First-principles data

When non-crystalline La0.66Si0.19Zr0.15O1.67 is calculated with r2SCAN+rVV10 (remark: a learned potential made the glass), the vibrational entropy at 300 K is 2.74 k_B per atom and the zero-point energy is 63.1 meV/atom.
When non-crystalline Si-H-N (21 at.% H and 19 at.% N, balance Si, density 2.312 g/cm³) is calculated with r2SCAN+rVV10 (remark: a learned potential made the glass), the vibrational entropy at 300 K is 1.70 k_B per atom and the zero-point energy is 110 meV/atom.
When amorphous Ge27In15Te58 is calculated with r2SCAN+rVV10 (remark: a learned potential made the glass), the vibrational entropy at 300 K is 5.68 k_B per atom and the zero-point energy is 19.7 meV/atom.
When non-crystalline Si0.31Te0.05Se0.64 is calculated with r2SCAN+rVV10 (remark: a learned potential made the glass), the vibrational entropy at 300 K is 4.27 k_B per atom and the zero-point energy is 38.5 meV/atom.
When non-crystalline Sb0.19Se0.47S0.34 is calculated with r2SCAN+rVV10 (remark: a learned potential made the glass), the vibrational entropy at 300 K is 4.88 k_B per atom and the zero-point energy is 28.9 meV/atom.
When a-Fe0.65Co0.18Nb0.17 is calculated with r2SCAN (remark: a learned potential made the glass), the vibrational entropy at 300 K is 3.66 k_B per atom and the zero-point energy is 35.2 meV/atom.
When a-W0.74Ni0.26 is calculated with r2SCAN (remark: a learned potential made the glass), the vibrational entropy at 300 K is 4.32 k_B per atom and the zero-point energy is 28.4 meV/atom.
We ran r2SCAN+rVV10 on non-crystalline Sn0.66Hf0.18In0.16O1.92 (remark: a learned potential made the glass) and found that its vibrational entropy at 300 K is 2.41 k_B per atom and its zero-point energy is 67.6 meV/atom.
When amorphous Fe85B10C5 is calculated with r2SCAN (remark: a learned potential made the glass; some cells are partly ordered), the vibrational entropy at 300 K is 3.18 k_B per atom and the zero-point energy is 45.2 meV/atom.
We ran r2SCAN on a-Ni0.57Ta0.43 (remark: a learned potential made the glass) and found that its vibrational entropy at 300 K is 4.19 k_B per atom and its zero-point energy is 30.3 meV/atom.
When non-crystalline W0.36Nb0.31Ta0.28Pb0.05O2.605 is calculated with r2SCAN+rVV10 (remark: a learned potential made the glass; the cells have voids), the vibrational entropy at 300 K is 2.56 k_B per atom and the zero-point energy is 72.3 meV/atom.
When amorphous Si73N27 at 2.443 g/cm³ is calculated with r2SCAN+rVV10 (remark: a learned potential made the glass), the vibrational entropy at 300 K is 1.91 k_B per atom and the zero-point energy is 80.2 meV/atom.
We ran r2SCAN+rVV10 on non-crystalline Zn0.64In0.22Zr0.14O1.25 (remark: a learned potential made the glass) and found that its vibrational entropy at 300 K is 2.75 k_B per atom and its zero-point energy is 58.9 meV/atom.
When non-crystalline Ga0.14As0.24Sb0.14Se0.48 is calculated with r2SCAN+rVV10 (remark: a learned potential made the glass), the vibrational entropy at 300 K is 4.91 k_B per atom and the zero-point energy is 26.0 meV/atom.
We ran r2SCAN+rVV10 on non-crystalline Nb0.78Ga0.15Si0.07O2.32 (remark: a learned potential made the glass) and found that its vibrational entropy at 300 K is 2.32 k_B per atom and its zero-point energy is 73.7 meV/atom.
We ran r2SCAN+rVV10 on amorphous Si51B39P10 oxide (remark: a learned potential made the glass) and found that its vibrational entropy at 300 K is 1.68 k_B per atom and its zero-point energy is 114 meV/atom.
We ran r2SCAN+rVV10 on non-crystalline Ge0.22As0.14Te0.11Se0.53 (remark: a learned potential made the glass) and found that its vibrational entropy at 300 K is 4.96 k_B per atom and its zero-point energy is 27.0 meV/atom.
We ran r2SCAN on amorphous Zr51Ca28Ti16P5 (remark: a learned potential made the glass; the alloy has partly unmixed) and found that its vibrational entropy at 300 K is 4.57 k_B per atom and its zero-point energy is 26.5 meV/atom.
We ran r2SCAN+rVV10 on amorphous Ge50As12Te38 (remark: a learned potential made the glass) and found that its vibrational entropy at 300 K is 5.11 k_B per atom and its zero-point energy is 23.9 meV/atom.
When a-In–Zn–Ga–Al–O (11.9 at.% In, 11.9 at.% Zn, 11 at.% Ga, 7.6 at.% Al and 57.6 at.% O) is calculated with r2SCAN+rVV10 (remark: a learned potential made the glass), the vibrational entropy at 300 K is 2.44 k_B per atom and the zero-point energy is 68.1 meV/atom.
We ran r2SCAN+rVV10 on non-crystalline Nb0.71Te0.29O2.355 (remark: a learned potential made the glass) and found that its vibrational entropy at 300 K is 2.49 k_B per atom and its zero-point energy is 69.2 meV/atom.
When non-crystalline Al0.4Hf0.3Si0.3O1.8 is calculated with r2SCAN+rVV10 (remark: a learned potential made the glass), the vibrational entropy at 300 K is 1.91 k_B per atom and the zero-point energy is 87.8 meV/atom.
When amorphous Ti67Bi33 oxide is calculated with r2SCAN+rVV10 (remark: a learned potential made the glass), the vibrational entropy at 300 K is 2.51 k_B per atom and the zero-point energy is 66.8 meV/atom.
When non-crystalline Ti0.91Al0.09O1.96 is calculated with r2SCAN+rVV10 (remark: a learned potential made the glass), the vibrational entropy at 300 K is 1.98 k_B per atom and the zero-point energy is 76.1 meV/atom.